Calculated properties

| Formula | Symmetry | Theory | Result |
|---|---|---|---|
| SnGe₂O₆ | Ima2 | GGA-PBEsol | unit cell volume 525.2 Å³; number of formula units Z 4 |
| barium ytterbium nickel oxide (BaYb₂NiO₅) | Immm | r²SCAN+U | volume of the conventional unit cell 238.7 Å³; number of formula units Z 2 |
| YPS | Pnma | r²SCAN+rVV10 | volume of the unit cell 475.0 Å³; number of atoms in the cell 24 |
| rubidium silver indium fluoride (Rb₂AgInF₆) | Fm3̄m | HSE | conventional cell volume 732.3 Å³; number of formula units Z 4; volume per atom 18.31 Å³ |